First-principles data

Compound & Symmetry & Method & Result \\
\hline
Cu3Ga7 & Im-3m & DFT (r2SCAN) & energy above the convex hull 84 meV/atom; atomization energy per atom 3.16 eV per atom; density of states at the Fermi energy 0.27 per eV per atom; unenhanced Sommerfeld coefficient γ 6.4 mJ/(mol K²); ρ 7.13 g/cm3 \\
Sr5Ca2 & C2/m & DFT (r2SCAN) & energy above the convex hull 25 meV/atom; atomization energy per atom 1.86 eV per atom; density of states at the Fermi energy 0.90 per eV per atom; unenhanced Sommerfeld coefficient γ 14.84 mJ/(mol K²); ρ 2.34 g/cm3 \\
Sr$_2$Au$_3$Ga$_6$ & P$\bar{6}$2m & DFT (r2SCAN) & energy above the convex hull 33 meV/atom; atomization energy per atom 3.35 eV per atom; density of states at the Fermi energy 0.37 per eV per atom; unenhanced Sommerfeld coefficient γ 9.6 mJ/(mol K²); ρ 8.38 g/cm3; energy of formation including the spin-orbit interaction -0.558 eV per atom \\
Sr$_2$NiAgP$_2$ & P$\bar{6}$m2 & DFT (r2SCAN) & energy above the convex hull 96 meV/atom; atomization energy per atom 3.83 eV per atom; density of states at the Fermi energy 0.34 per eV per atom; unenhanced Sommerfeld coefficient γ 4.80 mJ/(mol K²); ρ 5.14 g/cm3 \\
Rb6ThF12 & R-3, #148 & DFT (r2SCAN) & energy above the convex hull 111 meV/atom; atomization energy per atom 4.08 eV per atom; density of states at the Fermi energy 0.78 per eV per atom; unenhanced Sommerfeld coefficient γ 34.8 mJ/(mol K²); ρ 3.66 g/cm3; energy of formation including the spin-orbit interaction -2.977 eV per atom \\
CaPdAg & Imma & DFT (r2SCAN) & energy above the convex hull 8 meV/atom; atomization energy per atom 3.52 eV per atom; density of states at the Fermi energy 0.31 per eV per atom; unenhanced Sommerfeld coefficient γ 2.22 mJ/(mol K²); ρ 6.99 g/cm3 \\
MgWRu2 & P4/mmm & DFT (r2SCAN) & energy above the convex hull 45 meV/atom; atomization energy per atom 5.70 eV per atom; density of states at the Fermi energy 0.32 per eV per atom; unenhanced Sommerfeld coefficient γ 3.00 mJ/(mol K²); ρ 11.44 g/cm3; energy of formation including the spin-orbit interaction -0.126 eV per atom \\
PdPtGe$_2$ & Pmn2$_1$ & DFT (r2SCAN) & energy above the convex hull 0.0 meV/atom; atomization energy per atom 4.84 eV per atom; density of states at the Fermi energy 0.26 per eV per atom; unenhanced Sommerfeld coefficient γ 2.44 mJ/(mol K²); ρ 11.38 g/cm3; energy of formation including the spin-orbit interaction -0.442 eV per atom \\